Simulation summary

[MACE-MPA-0 (machine-learned potential)] HfSi3O8 [#25]: cell volume V (Z = 2) = 219.8 Å³
[r2SCAN] LiSiAsTe [#29]: unit cell volume = 402.7 Å³, number of atoms in the cell = 16